First-principles data

Compound, Space group, Case, Theory, Remark, Result
monoclinic La₅RuIr₂, #8, Ru-99 Moessbauer spectrometry, DFT (r2SCAN), -, isomeric shift of ruthenium referred to Ru metal 0.07 mm/s; nuclear quadrupole coupling constant of ruthenium 0.19 mm/s; electric field gradient Vzz at Ru 2.39 ×10²¹ V/m²; electric field gradient asymmetry η at the ruthenium nucleus 0.64
monoclinic AgIrS₂, #11, -, r2SCAN + SOC, "The undoped crystal's own electrons and holes change the coefficient by 10 μV/K or more up to 10¹⁸ per cm³ at 900 K, and the second set's often at heavier doping and lower temperature too. Those values hang on the gap, and on giving electrons and holes the same relaxation time. r2SCAN usually makes a gap too narrow. HSE06 gives these bands a gap of 1.82 eV", "intrinsic conductivity per unit relaxation time (σ/τ) along the best-conducting principal axis at T = 600 K 0.00076 ×10¹⁸ per Ω m s; intrinsic conductivity per unit relaxation time (σ/τ) along the best-conducting principal axis at T = 900 K 0.040 ×10¹⁸ per Ω m s; second-largest eigenvalue of the σ/τ tensor at zero doping and 600 K 0.00062 ×10¹⁸ per Ω m s; second-largest eigenvalue of the σ/τ tensor at zero doping and 900 K 0.035 ×10¹⁸ per Ω m s; undoped electrical conductivity normalised by relaxation time τ (third principal axis, 600 K) 0.00056 ×10¹⁸ per Ω m s; undoped electrical conductivity normalised by relaxation time τ (third principal axis, 900 K) 0.031 ×10¹⁸ per Ω m s"